G0W0 from r2SCAN gives CaPbTe$_2$ (#123) a theoretical E$_g$^G₀W₀ of 1.62 eV.